* hexagonal Cs6KCaV2SbO8 (space group #194): r2SCAN unit cell volume (38 atoms) 1111 Å³